DFT results

DFT (r2SCAN) run on monoclinic F3 Nb1 O3 Ta1 (Cc) finished: formation energy = -3.19 eV per atom
DFT (r2SCAN) run on SrTi2O5 (Cmcm) finished: formation energy = -3.36 eV per atom
DFT-PBEsol run on tetragonal Mg4 Sc5 (I4/mmm) finished: formation energy = 0.01 eV per atom
DFT (r2SCAN) run on tetragonal Au3 Ca1 Y2 (P4/mmm) finished: formation energy = -0.89 eV per atom
MACE-MPA-0 (machine-learned potential) run on rhombohedral Pb5 Sn1 Te7 Zn1 (R3m) finished: formation energy = -0.37 eV per atom
r²SCAN+rVV10 run on orthorhombic Na1 O6 Rb1 Ta2 (Amm2) finished: formation energy = -2.93 eV per atom
BEEF-vdW run on rhombohedral Al1 C3 Ti5 V1 (R3m) (remark: doubtful: it includes the strain energy of another functional's geometry) finished: formation energy = -0.59 eV per atom
TM run on tetragonal Al1 Ir2 Si1 Sr2 (P4mm) finished: formation energy = -0.61 eV per atom
hybrid DFT (HSE06) run on hexagonal B2 Lu1 Rh3 (P6/mmm) finished: formation energy = -0.89 eV per atom
DFT-PBEsol run on tetragonal As4 Fe3 La2 Mn1 (P4̄m2) (remark: not the ground state) finished: formation energy = -0.63 eV per atom
DFT-PBEsol run on Ta4Ir5Sb5 (I-4) finished: formation energy = -0.45 eV per atom
PET-OMAD-S (machine-learned potential) run on monoclinic Al2 As1 Bi1 Te4 (P2/m) finished: formation energy = -0.08 eV per atom